First-principles data

We ran r2SCAN with HSE06 band edges on C on N's site in TaON in C2/m (site 4i at 0.26 0 0.15, in the growth that favours it most) (remark: further charges may be stable) and found that its formation energy with Fermi level at valence band top (charge +2) is 0.30 eV, its formation energy with Fermi level at valence band top (charge +1) is 2.14 eV, its formation energy with Fermi level at valence band top (charge 0) is 3.28 eV and its formation energy with Fermi level at valence band top (charge -1) is 4.46 eV.
When KCaMnCl6 in C2/c is calculated with r2SCAN+U+rVV10, the volume is 28 Å³/atom.
We ran r²SCAN on rock-salt ScAs in Fm3̄m and found that its density is 4.85 g/cm³, its energy above competing phases is -408 meV/atom, its cohesive energy is 5.04 eV/atom and its states at Fermi level is 0.11 per eV per atom. In experiments on ScAs (Fm-3m), the cohesive energy is 945 kJ/mol, or 4.9 eV per atom (heats of formation).
When V_O⁰ in CrVO4-type InPO₄ (8f position, fractional coordinates 0, 0.25, 0.06, oxygen-rich environment) is calculated with r²SCAN, the unrelaxed formation energy is 4.78 eV and the change of net moment is 0.0 μB.
When Fe₃Ir₅ in Cmmm is calculated with r²SCAN, the net moment is 0.0 μB/atom.
We ran r²SCAN on the SnP(010) surface in Cmcm and found that its surface energy is 0.1 J/m2.
We ran r2SCAN+rVV10 on Ba₂InSbS₅ in Cmc2₁ and found that its field gradient Vzz (In) is 6.67 ×10²¹ V/m², its field gradient's asymmetry (In) is 0.64, its quadrupole coupling size (In) is 125 MHz, its highest NQR line (In) is 20.0 MHz, its field gradient Vzz (Sb) is -17.4 ×10²¹ V/m² and its field gradient's asymmetry (Sb) is 0.01.
We ran r2SCAN+rVV10 on Cs₂HgO₂(001) deposited on cubic SrZrO₃(100) and found that its work of separation is 1.44 J/m², its shortest distance across is 2.25 Å and its interface dipole is -3.76 eV.
When InO(OH) in P2₁3 is calculated with r²SCAN, the distance to the next valence band is 0.00 eV.
When Y₃GaAlSb₅ in R3m is calculated with r2SCAN+SOC, the mean electron mass is 0.07 m_e.
We ran r²SCAN on Hf₂Ti in P6₃/mmc and found that its largest atomic moment is 0.59 μB, its magnetisation is 0.00 T, its size of the spin polarisation at Fermi level is 0.00 % and its lead of parallel spins over the best other order is -7 meV per magnetic atom.
When CaNiRhAs₂ in P4/nmm is calculated with r²SCAN, the colour CIELAB (L*) is 78, the colour CIELAB (a*) is -2, the colour CIELAB (b*) is 13 and the colour CIELAB (C*) is 13.
When RbKHI3 in Cmcm is calculated with r2SCAN+rVV10, the computed least direct gap with spin-orbit coupling is 3.66 eV.
When Ti₃Ta₃Si₄ in Amm2 is calculated with HISS, the density of states within about 0.2 eV of the Fermi level is 0.240 states/eV per atom.
When Pb on Bi's site in Bi2SiO5 in Cmc21 is calculated with r2SCAN with HSE06 band edges, the unpaired electrons (charge +1) is 0.00, the unpaired electrons (charge 0) is 1 and the unpaired electrons (charge -1) is 0.00.
We ran r²SCAN on Zr₃Pd₄Bi₄ in I4̄2m (remark: signs depend on the cell's orientation) and found that its electrons' part of the Pockels coefficient (r41) is 4.16 pm/V and its electrons' part of the Pockels coefficient (r63) is 4.02 pm/V.